DFT results

LDA run on γ-titanium aluminide [P4/mmm], at 6 GPa finished: lowest optical phonon at the zone centre (negative if imaginary) = 290.8 cm⁻¹
Tersoff (force field) run on Ge3Si7 [R3m] finished: lowest optical phonon at the zone centre (negative if imaginary) = 69.00 cm⁻¹
PBEsol run on A15 PtV3 [Pm-3n] finished: lowest optical phonon at the zone centre (negative if imaginary) = 92.64 cm⁻¹
PET-OMat-S+D3(BJ) (machine-learned potential) run on CrSi2 [P6422] finished: lowest optical phonon at the zone centre (negative if imaginary) = 214.3 cm⁻¹
PBEsol run on cristobalite-type BPO4 [I-4], +1.5% biaxial strain in the (100) plane finished: lowest optical phonon at the zone centre (negative if imaginary) = 212.4 cm⁻¹, mean lattice thermal conductivity at 300 K = 42.78 W/(m K), lattice thermal conductivity across the c axis at 300 K = 44.34 W/(m K), lattice thermal conductivity along the c axis at 300 K = 39.64 W/(m K), mean lattice thermal conductivity at 300 K with a single isotope of each element = 42.95 W/(m K)
SevenNet-0 (machine-learned potential) run on GaIn2Sc2N5 [Imm2] finished: lowest optical phonon at the zone centre (negative if imaginary) = -118.0 cm⁻¹
PBEsol run on Ga2CuIr [P4/mmm] finished: lowest optical phonon at the zone centre (negative if imaginary) = 89.60 cm⁻¹
PBEsol run on GaBP2 [P-4m2], at 1.5 GPa finished: lowest optical phonon at the zone centre (negative if imaginary) = 160.2 cm⁻¹, mean lattice thermal conductivity at 300 K = 83.00 W/(m K), lattice thermal conductivity across the c axis at 300 K = 92.46 W/(m K), lattice thermal conductivity along the c axis at 300 K = 64.09 W/(m K), mean lattice thermal conductivity at 300 K with a single isotope of each element = 91.20 W/(m K)